Computed values

Calculations on zirconium in copper at 550 K with r²SCAN yield a free energy of solute segregation to grain boundaries of -1.05 eV, a strongest segregation energy of -1.22 eV and a volume change per solute atom of 11.8 Å³.
Calculations on lanthanum in aluminum at 750 K with r²SCAN yield a free energy of solute segregation to grain boundaries of -1.68 eV, a strongest segregation energy of -2.38 eV and a volume change per solute atom of 27.0 Å³.